Simulation summary

TiTaMoO6 [No. 162], transition: Néel | PBE force theorem | Weiss constant θ from force-theorem J_ij -695 K | force-theorem magnon bandwidth 353 meV | speed of spin waves within the force-theorem approach 124.4 km s⁻¹
YFe2Rh3Sb3 [No. 44], transition: Curie | PBE force theorem | Weiss constant θ from force-theorem J_ij 790 K | force-theorem magnon bandwidth 170 meV | spin-wave stiffness constant (magnetic force theorem) 437 meV Å²
TiFe3Co4 [No. 229], transition: Curie | PBE force theorem | Weiss constant θ from force-theorem J_ij 1445 K | force-theorem magnon bandwidth 867 meV | spin-wave stiffness constant (magnetic force theorem) 461 meV Å²
LiFeCr4Se8 [No. 216], transition: Curie | PBE force theorem | Weiss constant θ from force-theorem J_ij -181 K | force-theorem magnon bandwidth 108 meV | spin-wave stiffness constant (magnetic force theorem) 320 meV Å²